Calculated properties

crystal; symmetry; method; remark; result
Al4GaAs5; Imm2; GFN1-xTB (tight binding); -; "unit-cell volume 442.7 Å³; number of atoms in the cell 20"
tetragonal Ir2Ni3Pt9Ag2; I4/mmm; r²SCAN; doubtful; unit-cell volume (Z = 2) 466.6 Å³
monoclinic titanium orthosilicate; P21/c; GGA-PBE; -; unit-cell volume (Z = 2) 111.6 Å³
tetragonal Ni4Al; I4/m; r²SCAN; -; "unit-cell volume 108.7 Å³; number of formula units Z 2; volume per atom 10.87 Å³"
monoclinic Cu2HfSSe2; C2/m; OFR2; -; "unit-cell volume 470.6 Å³; number of formula units Z 4"
cubic titanium dichloride; Fd-3m; r²SCAN+U+rVV10; -; "unit-cell volume 1111 Å³; number of formula units Z 16"
orthorhombic Mo2IrNi; Pmm2; PET-OMat-S (machine-learned potential); -; "unit-cell volume (4 atoms) 56.61 Å³; volume per atom 14.15 Å³"
monoclinic MoPt3S8; C2/m; r²SCAN+rVV10; -; "unit-cell volume 452.1 Å³; number of atoms in the cell 24; volume per atom 18.84 Å³"